tetragonal MnN (manganese nitride) in I4/mmm, Ga_Mn, 1 in 16 | v2-sregTM | density of electronic states g(E) within roughly 0.4 eV on either side of the Fermi level 0.409 states/eV per atom | DOS spin polarization near EF -5.13 % | total spin magnetic moment of the cell 3.401 μB | largest local spin magnetic moment μ_spin 3.156 μB
orthorhombic Ag2HgSnSe4 (silver mercury tin selenide) in Pmn21 | r²SCAN+rVV10 | avg. Bader vol. (Ag) 23.8 Å^3 | avg. Bader vol. (Hg) 26.8 Å^3 | avg. Bader vol. (Sn) 21.7 Å^3 | avg. Bader vol. (Se) 31.2 Å^3
monoclinic YCuAg intermetallic in C2/m | r²SCAN | real dielectric function ε1(633 nm) -7.1 | ε″(633 nm) 13
hexagonal La3CoWO6S3 in P63/m, F_O, in the growth that favours it most | r²SCAN with HSE06 band edges (remark: further charges may be stable) | formation energy in the +1 charge state with the Fermi level at the valence band maximum -0.61 eV
a-Ge0.29Sb0.24Te0.47 | r²SCAN+D3 (remark: a learned potential made the glass) | formation energy 0.047 eV atom⁻¹
rhombohedral Pd2NiSn4 intermetallic in R-3m, +4.5% uniaxial strain along [1-100] | GGA-PBEsol | density of electronic states g(E) within roughly 0.2 eV on either side of the Fermi level 0.374 states/eV per atom | strain energy 9.120 meV per atom | tension-positive uniaxial stress 3.170 GPa
tetragonal HgInGaSe4 (mercury indium gallium selenide) in I-4 | r²SCAN+rVV10 | Vzz(In) 2.39 ×10²¹ V/m² | electric field gradient asymmetry η at the indium nucleus 0.00 | In quadrupolar coupling magnitude 44.7 MHz | position of the highest-frequency peak in the indium NQR spectrum 7.45 MHz | Vzz(Ga) -1.37 ×10²¹ V/m² | electric field gradient asymmetry η at the gallium nucleus 0.00
rhombohedral CaLaRh intermetallic in R-3m | r²SCAN+rVV10 | optical absorption per unit volume of a small spherical particle in water between 400 and 700 nm 21 μm²/μm³ | optical absorption per unit volume of a small spherical particle in water between 700 and 1350 nm 7.3 μm²/μm³
Au2TeS in Cm, electrons | HSE06 + spin-orbit coupling | maximum PF/τ at room temperature 5.9 ×10¹⁰ W/(m K² s) | maximum PF/τ at 600 K 18 ×10¹⁰ W/(m K² s) | maximum PF/τ at 900 K 32 ×10¹⁰ W/(m K² s)
orthorhombic Fe(N2H4)(PO4) in Pccn | r²SCAN | distance to the convex hull 92 meV per atom | cohesive energy of the solid 4.36 eV atom⁻¹ | density 2.87 g/cc
Ba2AuP in R3m | LC-ωPBE | calculated smallest direct gap 5.216 eV
tetragonal ZrMo3C4 (zirconium molybdenum carbide) in I4/mmm | r²SCAN+D3(BJ)-ATM | formation enthalpy -0.18 eV atom⁻¹
RhNi2Sn in P4/mmm | MACE-MPA-0 (machine-learned potential) | formation enthalpy -0.23 eV atom⁻¹
orthorhombic Sr4GaAl3 intermetallic in Pmm2 | r²SCAN | ε2^inter(0.5 eV) 23 | ε2^inter(0.75 eV) 17 | ε2^inter(1 eV) 18 | ε2^inter(1.25 eV) 21 | ε2^inter(1.5 eV) 15 | ε2^inter(2 eV) 11
tetragonal MgRh4CuGa2 intermetallic in P4/mmm | r²SCAN | number of 4d electrons per rhodium atom in filled states 8.5 | centroid of the occupied Rh 4d PDOS (EF = 0) -2.30 eV | number of 3d electrons per copper atom in filled states 9.7 | centroid of the occupied Cu 3d PDOS (EF = 0) -2.44 eV | number of 4s electrons per gallium atom in filled states 1.2 | centroid of the occupied Ga 4s PDOS (EF = 0) -7.11 eV
MnNiPd2 in P4/mmm | r²SCAN | Vzz(Mn) -0.75 ×10²¹ V/m² | electric field gradient asymmetry η at the manganese nucleus 0.00 | Mn quadrupolar coupling magnitude 5.97 MHz | position of the highest-frequency peak in the manganese NQR spectrum 1.79 MHz | Vzz(Ni) 2.14 ×10²¹ V/m² | electric field gradient asymmetry η at the nickel nucleus 0.00
tetragonal HfZr2Sn intermetallic in P4/mmm | r²SCAN | L* value 75 | a* coordinate in CIELAB color space 3 | CIE b* -4 | chroma in the CIE L*a*b* colour space 5
triclinic CrPd6Pt2 intermetallic in P-1 | r²SCAN | second-order elastic constant C45 -12.4 GPa | second-order elastic constant C46 -1.9 GPa | second-order elastic constant C56 10.7 GPa
monoclinic Ba3CuIn intermetallic in C2/m | r²SCAN | number of 5p electrons per indium atom in filled states 3.0 | centroid of the occupied In 5p PDOS (EF = 0) -0.83 eV
hexagonal Ni5Cu intermetallic in P-6m2 | GGA-PBEsol | lattice parameter a 2.453 angstrom | c lattice constant 12.14 angstrom | density 9.367 g/cc | average nearest-neighbor distance ⟨dNN⟩ 2.451 angstrom | shortest center-to-vertex distance in the Cu coordination polyhedron 2.453 angstrom | maximum first-shell Cu–neighbour separation r_max 2.506 angstrom
Er2MgSe4 in Fd-3m, at 300 K | r²SCAN+rVV10 | cubic anharmonic force as a percentage of the harmonic force at classical thermal displacements 20 | percentage contribution of four-phonon processes to the scattering of heat-carrying phonons 11 | Wigner coherence term as a percentage of total κL 4
fcc Ag | r²SCAN | optical absorption per unit volume of a small spherical particle in water between 400 and 700 nm 70 μm²/μm³ | optical absorption per unit volume of a small spherical particle in water between 700 and 1350 nm 0.37 μm²/μm³
hexagonal SmNiP (samarium nickel phosphide) in P63/mmc | r²SCAN | unscreened free-carrier plasma energy ħω_p 3.31 eV | minimum Drude plasma frequency over polarization directions 2.44 eV | lowest-energy plasmon 16.51 eV | solar absorptance αs (opaque) 54 % | luminous transmittance of a 10 nm thick film 45 % | width of the photon-energy range with hyperbolic dispersion 0.05 eV
tetragonal Ta2Rh9Zn intermetallic in P4/mmm | r²SCAN | wavelength of the reflectance dip 490 nm | reflectance at the dip minimum 56 %